formula & symmetry & method & result \\
\hline
Ac1 Ge2 Ir3 & No. 191 & r²SCAN & volume-normalised absorption cross-section of a small spherical particle in water over 400–700 nm 20 μm²/μm³; volume-normalised absorption cross-section of a small spherical particle in water over 700–1350 nm 2.8 μm²/μm³ \\
ScNiMg & P-62m & rev-vdW-DF2 & E$_{f}$ -0.29 eV/atom \\